1. half-Heusler ZrNiSn in F-43m, cubic: r²SCAN unit cell volume 228.7 Å³, number of formula units Z 4
2. BaSrScRuO6 in F-43m: GGA-PBEsol (remark: not the ground state) unit cell volume 514.6 Å³, number of formula units Z 4
3. ThCo2Sn2 in P4/nmm, tetragonal: r²SCAN unit cell volume 199.2 Å³, number of formula units Z 2
4. In4P3As in Amm2, orthorhombic: WC volume of the unit cell 415.2 Å³, number of formula units Z 2
5. YB12 in Fm-3m: HSE unit cell volume 416.1 Å³, number of atoms in the cell 52, volume per atom 8.002 Å³
6. CuBr in P63/mmc, hexagonal: r2SCAN+rVV10 volume of the unit cell (Z = 2) 85.16 Å³
7. B7N6Sb in R3m, rhombohedral: GFN1-xTB (tight binding) unit cell volume (hexagonal axes) 319.3 Å³, number of formula units Z 3, volume per atom 7.604 Å³
8. Ir2Si in Fm-3m: r²SCAN conventional cell volume (Z = 4) 177.5 Å³